Computed values

According to r2SCAN, neutral N at an interstitial site (N_i) in tetragonal AlGa2Co3 (space group No. 123) (24 atoms per supercell) has a density of states within about 0.4 eV of the Fermi level of 0.398 states/eV per atom, a spin polarisation near the Fermi level of 25.98 %, a net spin moment of the cell of 6.3 μB and a largest spin moment on one atom of 0.864 μB.
At the HSE06 level, monoclinic Ti9Te16 (space group No. 10) shows a calculated band gap of 0.0 eV.
At the r2SCAN level, cubic Rh3S4 (space group No. 227) shows a plasma frequency of 1.50 eV, a rms Fermi velocity of 2.42 ×10⁵ m/s and a resistivity times mean free path of 58.6 ×10⁻¹⁶ Ω m².
At the r2SCAN+rVV10 level, tetragonal RuYLa (space group No. 107) shows a resistivity times mean free path along worst axis of 40.3 ×10⁻¹⁶ Ω m².
According to r2SCAN, tetragonal SnAlPt2Sr (space group No. 129) has a mean Bader basin volume (Sr) of 18.5 Å³, a mean Bader basin volume (Pt) of 29.8 Å³, a mean Bader basin volume (Al) of 8.3 Å³ and a mean Bader basin volume (Sn) of 20.9 Å³.
At the r2SCAN+rVV10 level, monoclinic La6As3SeS2 (space group No. 12) shows a mean Bader basin volume (La) of 23.0 Å³, a mean Bader basin volume (As) of 34.3 Å³, a mean Bader basin volume (Se) of 32.9 Å³ and a mean Bader basin volume (S) of 30.1 Å³.
At the r2SCAN level, tetragonal CuPd6Ta (space group No. 123) shows a permittivity at 633 nm (ε1) of 5.9 and a permittivity at 633 nm (ε2) of 35.
According to r2SCAN and r2SCAN+rVV10, tetradymite-type Bi2TeSe2 has a static dielectric constant of 73.
At the r2SCAN+rVV10 level, monoclinic BiAg4F7 (space group No. 12) shows a hole mass (at 14° from c) of 2.5 m_e, a hole mass (along b) of 3.5 m_e and a hole mass (at 14° from the normal to the bc plane) of 17 m_e.
At the vdW-DF3-opt1 level, tetragonal ZrSe (space group No. 129) shows a density of states within about 0.4 eV of the Fermi level of 0.600 states/eV per atom.
According to r2SCAN+U+rVV10, MgMn5FeO12 (space group P1) has a mean electron effective mass of 1.70 electron masses.
According to r2SCAN with HSE06 band edges, Sn vacancy in ilmenite-type ZnSnO3 (space group R-3) (remark: further charges may be stable) has a zero phonon line (hole capture at charge 0) of 1.77 eV, a relaxation energy (hole capture at charge 0) of 0.87 eV, a mean phonon energy (hole capture at charge 0) of 28 meV, a lower bound on the Huang Rhys factor (hole capture at charge 0) of 31.7, a classical barrier to nonradiative capture (hole capture at charge 0) of 0.23 eV and an emission peak if radiative (hole capture at charge 0) of 0.89 eV.
According to PBEsol, rhombohedral HgCd2Be2S5 (space group No. 160) has a volume of 20 Å³ per atom.
At the r2SCAN level, Ba2Cu(BO3)2 (space group C2/m) (at 300 K) shows a median free path (heat carriers) of 13 nm, a median speed (heat carriers) of 2.4 km/s and a median lifetime (heat carriers) of 5.8 ps.
At the r2SCAN level, trigonal InScZnF6 (space group No. 149) shows a calculated band gap of 4.1 eV.
According to r2SCAN+rVV10, rhombohedral Bi2SrTe4 (space group No. 166) has a largest acousto-optic figure of merit for longitudinal sound of 2101 10⁻¹⁵ s³/kg, a largest Brillouin figure n⁷p²/ρv of 36131.8 10⁻⁹ m² s/kg, a change of the mean refractive index with pressure of 146.88 10⁻³ per GPa and a largest stress-optic coefficient of 169.03 per TPa.
According to r2SCAN+SOC, rhombohedral U3CeRb2O12 (space group No. 166) has a r2SCAN gap with the coupling of 1.74 eV.
At the r2SCAN level, Ni6Ga3Al (space group P21/m) shows a mean Bader basin volume (Ni) of 12.5 Å³, a mean Bader basin volume (Ga) of 11.7 Å³ and a mean Bader basin volume (Al) of 5.5 Å³.
According to r2SCAN, a substitutional Cl impurity at the C site (Cl_C) (site 1 of 4) in trigonal ZrHf5C4N2 (space group No. 156) (1/16 substitution) has a density of states within about 0.4 eV of the Fermi level of 0.184 states/eV per atom.
At the r2SCAN level, orthorhombic AlCr3 (space group No. 71) shows an electron density of states mass of 2.4 m_e, an effective density of conduction states at 300 K of 9.6e+19 per cm³, a distance to the next conduction band of its spin of 0.01 eV, a hole mass of 0.49 m_e, a hole density of states mass of 0.77 m_e and an effective density of valence states at 300 K of 1.7e+19 per cm³.
At the r2SCAN level, a (001) slab of cubic AgNi4S8 (space group No. 216) (film thickness 4.8 Å) shows a mean distance to the nearest neighbour of 2.219 Å, a distance between the film's outermost nuclei of 2.580 Å and a shortest distance between two atoms of 2.195 Å.
According to r2SCAN with the coupling to phonons, Dy2BC (space group Cmcm) (spin-orbit: if heavy) has a Sommerfeld coefficient γ in r2SCAN, with any correction for spin-orbit coupling of 12.39 mJ/(mol K²).
At the r2SCAN+rVV10 level, rhombohedral Cu3SrSe3 (space group No. 148) shows a shear modulus of 21 GPa and a Young's modulus of 56 GPa.
At the r2SCAN level, tetragonal ordered In0.5Ga0.5Sb (space group No. 115) (+1.8% [110]/[001] shear strain) shows a lowest optical phonon at the zone centre (negative if imaginary) of 38.06 cm⁻¹.